Computed values

Calculations on PbTi₂SnO₆ (Amm2) (-0.5% uniaxial strain along [100]) with HSE yield a maximum first-shell Pb–neighbour separation r_max of 2.704 Å and a mean strain normal to the load axis of 0.269 %.